First-principles data

With r²SCAN, we obtain for Mg2CoAuN in P4/mmm a unit cell volume of 68.25 Å³ and a number of atoms in the cell of 5.

With GGA-PBEsol, we obtain for InGa4AlN6 in P3m1 a conventional cell volume of 142.4 Å³ and a number of formula units Z of 1.